formula & symmetry & case & method & MLIP harmonic C_V(298 K) [J/(mol K)] \\
\hline
N₅U₃ & #2 & - & PET-OMat, harmonic, at constant volume, on a structure that the potential relaxed and DFT didn't & 165.6 \\
N₄OTi₅ & #87 & - & a learned potential, harmonic, at constant volume, without any electrons' part, on a structure that the potential relaxed and DFT didn't & 184 \\
C₃W₂Y₂ & #12 & element: C & a learned potential, harmonic, at constant volume, without any electrons' part, on a structure that the potential relaxed and DFT didn't & 135.1 \\
HfSi₃ & #51 & - & PET-MAD, harmonic, at constant volume, on a structure that the potential relaxed and DFT didn't & 86.0 \\
B₂CoNi & #11 & - & a learned potential, harmonic, at constant volume, without any electrons' part, on a structure that the potential relaxed and DFT didn't & 72.4 \\
Ga₂O₅Se & #2 & - & PET-MAD, harmonic, at constant volume, on a structure that the potential relaxed and DFT didn't & 148.8 \\
Al₃InO₆ & #15 & - & PET-MAD, harmonic, at constant volume, on a structure that the potential relaxed and DFT didn't & 169 \\
YMnInO5 & Pbam & - & PET-OMat, harmonic, at constant volume, on a structure that the potential relaxed and DFT didn't & 155.2 \\